DFT results

La5In2Sn (space group I4/mcm) by r²SCAN => unit cell volume (32 atoms) 1061 Å³
rhombohedral FeMn (space group R$\bar{3}$m, rhombohedral) by PET-OMat-S (machine-learned potential) => unit cell volume (hexagonal axes, 6 atoms) 66.51 Å³, volume per atom 11.09 Å³
tetragonal Sr$_{2}$GeAs$_{4}$ (space group I$\bar{4}$2d, tetragonal) by r²SCAN => unit cell volume (28 atoms) 775.9 Å³
rhombohedral Ru$_{7}$Nb$_{6}$ (space group R$\bar{3}$m, rhombohedral) by SevenNet-l3i5 (machine-learned potential) => unit cell volume (hexagonal axes) 623.2 Å³, number of formula units Z 3
monoclinic Sr$_{3}$BaC$_{8}$ (space group C2, monoclinic) by GGA-PBEsol => unit cell volume 472.9 Å³, number of formula units Z 2
CaAuZn2Sn (space group I4mm) by optB88-vdW => unit cell volume 219.2 Å³, number of atoms in the cell 10, volume per atom 21.92 Å³
rhombohedral Cu$_{8}$Li$_{15}$Sb$_{6}$ (space group R$\bar{3}$m, rhombohedral) by r²SCAN => unit cell volume (hexagonal axes, Z = 3) 1322 Å³, volume per atom 15.20 Å³
WC-type VN (space group P-6m2) by r²SCAN => unit cell volume (2 atoms) 17.09 Å³, volume per atom 8.547 Å³
ZrTiPSe2 (space group P2/m) by vdW-DF3-opt1 => unit cell volume (Z = 2) 202.8 Å³
Ti2VCoZnSi (space group Pmmn) by r²SCAN => unit cell volume (Z = 12) 1007 Å³
rhombohedral Al$_{3}$YO$_{6}$ (space group R$\bar{3}$, rhombohedral) by MACE-MPA-0 (machine-learned potential) => unit cell volume (hexagonal axes) 322.6 Å³, number of atoms in the cell 30
tetragonal Ca$_{2}$SSe (space group P$\bar{4}$m2, tetragonal) by GGA-PBEsol => unit cell volume 128.7 Å³, number of formula units Z 1, volume per atom 32.18 Å³
NdSmNi4Si4 (space group P4/mmm) by r²SCAN => unit cell volume 154.3 Å³, number of atoms in the cell 10
Li2CaC (space group R-3m) by r²SCAN => unit cell volume (hexagonal axes) 163.0 Å³, number of formula units Z 3
tetragonal TiZrPb$_{2}$O$_{6}$ (space group P4/mmm, tetragonal) by GGA-PBEsol => unit cell volume (10 atoms) 131.9 Å³, volume per atom 13.19 Å³
orthorhombic InCd$_{2}$K$_{2}$P$_{3}$ (space group Amm2, orthorhombic) by HSEsol => unit cell volume (Z = 2) 495.7 Å³
trigonal Ni$_{2}$LaCaP$_{2}$ (space group P$\bar{3}$m1, trigonal) by r²SCAN => unit cell volume (Z = 1) 110.5 Å³
monoclinic ZnCdSSe (space group Cm, monoclinic) by PET-OMat-S (machine-learned potential) => unit cell volume (24 atoms) 595.8 Å³
tetragonal Ag$_{2}$Ti (space group P4/nmm, tetragonal) by OFR2 => unit cell volume (Z = 2) 100.6 Å³, volume per atom 16.77 Å³
B20 CoGe by rev-vdW-DF2 => unit cell volume 100.4 Å³, number of atoms in the cell 8, volume per atom 12.56 Å³
Ba8Sr8Ca7ZnMo8O48 (space group F-43m) by r²SCAN => unit cell volume 4554 Å³, number of formula units Z 4
orthorhombic InMn$_{3}$Ti$_{5}$ (space group Imm2, orthorhombic) by GGA-PBEsol => unit cell volume 261.2 Å³, number of formula units Z 2
tetragonal ZrHfBa$_{2}$O$_{6}$ (space group P4/mmm, tetragonal) by GGA-PBEsol => unit cell volume (10 atoms) 144.4 Å³
tetragonal MoWO$_{6}$ (space group P4/nmm, tetragonal) by SevenNet-l3i5 (machine-learned potential) => unit cell volume 233.6 Å³, number of formula units Z 2, volume per atom 14.60 Å³
monoclinic Pd$_{2}$Nd$_{2}$Ca (space group C2/m, monoclinic) by r²SCAN => unit cell volume (20 atoms) 549.0 Å³, volume per atom 27.45 Å³
monoclinic Al$_{2}$InAs$_{2}$P (space group Cm, monoclinic) by HSE => unit cell volume (12 atoms) 285.6 Å³, volume per atom 23.80 Å³
rhombohedral Mg$_{2}$SeTe (space group R$\bar{3}$m, rhombohedral) by DFT-LDA => unit cell volume (hexagonal axes) 272.8 Å³, number of formula units Z 3
tetragonal GeSi$_{4}$ (space group I$\bar{4}$m2, tetragonal) by DFT-LDA => unit cell volume (20 atoms) 399.2 Å³
rhombohedral ZnCdMg$_{2}$Te$_{4}$ (space group R3m, rhombohedral) by GGA-PBEsol => unit cell volume (hexagonal axes) 771.6 Å³, number of formula units Z 3, volume per atom 32.15 Å³
tetragonal In$_{2}$Ge (space group I$\bar{4}$m2, tetragonal) by r²SCAN => unit cell volume 3792 Å³, number of formula units Z 50
orthorhombic Sn$_{5}$TeS$_{4}$ (space group Cmc2$_{1}$, orthorhombic) by r²SCAN => unit cell volume 1102 Å³, number of atoms in the cell 40
tetragonal Zn$_{3}$Cu$_{4}$ (space group I4/mmm, tetragonal) by GGA-PBEsol => unit cell volume (Z = 2) 172.2 Å³